Computed values

[r2SCAN+D3(BJ)] C5H13O3P (P21/c): shortest distance from H to its first shell of neighbours = 1.012 Å, longest distance from H to its first shell of neighbours = 1.094 Å